Simulation summary

formula; space group; theory; states at Fermi level with spin-orbit coupling [per eV per atom]
Sr2CaBiO6; P21/c; r2SCAN; 0.48
SrBi(CO3)2; C2/c; r2SCAN; 0.02
La6Bi2Sb3Se; C2/m; r2SCAN+rVV10; 0.24
CaLaSn4; Cmcm; r2SCAN; 0.52